Computed values

We ran the Boltzmann equation for a metal (r2SCAN, scaled by Ziman's formula, with PBEsol's spin-orbit correction) on Rh5Sn (Cmmm) and found that its electrical resistivity due to phonon scattering at 77 K in the Ziman approximation, using r2SCAN with any correction for spin-orbit interaction is 4.53 μΩ·cm.

We ran the Boltzmann equation for a metal (r2SCAN, scaled by Ziman's formula, with PBEsol's spin-orbit correction) on Ti10In3Sb3 (#189) and found that its electrical resistivity due to phonon scattering at 77 K in the Ziman approximation, using r2SCAN with any correction for spin-orbit interaction is 19.06 μΩ·cm.